Simulation summary

Compound, Symmetry, Method, Result
trigonal Ge5Sb4I10, P-3m1, r2SCAN+rVV10, unit cell volume (19 atoms) 666.9 Å³; volume per atom 35.10 Å³
SnCl3F3Si, C2/m, rVV10, unit cell volume (32 atoms) 742.4 Å³
CaMg(AsO4)F, C2/c, r2SCANh, unit cell volume (Z = 4) 385.9 Å³
rhombohedral Mg3Ag12Cd3Al2, R32, r2SCAN, unit cell volume (hexagonal axes) 1081 Å³; number of formula units Z 3
Cs2CuP, Cmcm, HSE06, unit cell volume 537.3 Å³; number of formula units Z 4
monoclinic WSeS, C2/m, r2SCAN+D3(BJ), unit cell volume 463.9 Å³; number of formula units Z 8
monoclinic SrCa5S2Se4, C2/m, PET-OMat-S (machine-learned potential), unit cell volume 629.3 Å³; number of atoms in the cell 24
ilmenite-type LiTaO3, -, r2SCAN, "unit cell volume (hexagonal axes, Z = 6) 335.2 Å³"